Calculated properties

Compound	Space group	Functional	Result
Ba2 Lu2 Se5	#46	SevenNet-0 (machine-learned potential)	unit-cell volume 1214 Å³; number of atoms in the cell 36
Nb	Im-3m	CHGNet 0.3.0 (machine-learned potential)	unit-cell volume 36.93 Å³; number of atoms in the cell 2; volume per atom 18.47 Å³
S6 Sb2 Ti1 Zn1	#146	PBEsol	unit-cell volume (hexagonal axes, 30 atoms) 632.1 Å³; volume per atom 21.07 Å³
HfPt6Sb	P4/mmm	r²SCAN	unit-cell volume 131.2 Å³; number of atoms in the cell 8
Pd1 Sb3 Sc2	#115	r²SCAN	unit-cell volume 136.7 Å³; number of formula units Z 1
Mg1 S2	#205	r2SCAN+D3(BJ)-ATM	unit-cell volume (12 atoms) 224.4 Å³; volume per atom 18.70 Å³
Cu1 H2 Li1	#123	optB88-vdW	unit-cell volume 30.01 Å³; number of atoms in the cell 4
Al4 Ba1	#139	r²SCAN	unit-cell volume 236.6 Å³; number of formula units Z 2; volume per atom 23.66 Å³
Al1 La1 Rh1	#62	r²SCAN	unit-cell volume (Z = 8) 503.5 Å³
Ba1 Cu1 Sn1	#12	r²SCAN	unit-cell volume (Z = 4) 358.8 Å³
Pt2 Sb1 Sn3	#224	r²SCAN	unit-cell volume (12 atoms) 277.2 Å³; volume per atom 23.10 Å³
L12 TiAl3	-	HSE06	unit-cell volume 61.95 Å³; number of atoms in the cell 4
N2 O3 Zr8	#12	r²SCAN	unit-cell volume 386.1 Å³; number of atoms in the cell 26
C1 Cr1 N1 Ti1	#8	MACE-MPA-0 (machine-learned potential)	unit-cell volume 70.01 Å³; number of formula units Z 2
B1 Ga1 P2	#115	PBEsol	unit-cell volume (4 atoms) 61.81 Å³
C3 Nb3 W1	#160	r2SCAN+SOC	unit-cell volume (hexagonal axes, Z = 3) 254.4 Å³